Q: What does r2SCAN0 give for MgHgTe$_{2}$ (Amm2)?
A: The unit cell volume is 543.0 Å³ and the number of formula units Z is 4.

Q: What does PBEsol give for zinc oxide (ZnO) (P3m1)?
A: The volume of the unit cell is 117.7 Å³, the number of formula units Z is 5 and the volume per atom is 11.77 Å³.

Task: estimate the HSE06 result for Sr2Ca2As2S (I4/mmm).
Answer: volume of the unit cell 422.7 Å³ and number of formula units Z 2

Q: What does r2SCAN give for CaAgGe2 (P21/m)?
A: The cell volume V (8 atoms) is 169.8 Å³.

Q: What does HSE06 give for MgCd$_{6}$S$_{7}$ (R3m)?
A: The cell volume (hexagonal axes, Z = 3) is 1055 Å³.

Task: estimate the r2SCAN result for V$_{2}$MnNiIr$_{2}$Al$_{2}$ (P$\bar{4}$m2).
Answer: unit cell volume (Z = 1) 106.0 Å³ and volume per atom 13.25 Å³

Q: What does HSEsol give for Ti$_{3}$Zn$_{2}$Al (P4/mmm)?
A: The volume of the unit cell is 90.85 Å³, the number of formula units Z is 1 and the volume per atom is 15.14 Å³.

Q: What does HSE06 give for Ag$_{5}$Sn (P$\bar{6}$2m)?
A: The volume of the conventional unit cell (Z = 1) is 111.4 Å³.

Q: What does MACE-MPA-0 (machine-learned potential) give for AlInN$_{2}$ (P4/mmm)?
A: The conventional cell volume is 43.82 Å³, the number of atoms in the cell is 4 and the volume per atom is 10.96 Å³.

Task: estimate the PBEsol result for ZrCoGa5 (P4/mmm).
Answer: volume of the conventional unit cell (Z = 1) 110.3 Å³

Q: What does PET-OMAD-S (machine-learned potential) give for MgSnAs$_{2}$ (P3m1)?
A: The unit cell volume is 110.5 Å³ and the number of atoms in the cell is 4.

Task: estimate the r2SCAN result for Ag$_{8}$Ir(BC$_{4}$N$_{4}$)$_{7}$(CN)$_{4}$ (P1).
Answer: unit cell volume (80 atoms) 1422 Å³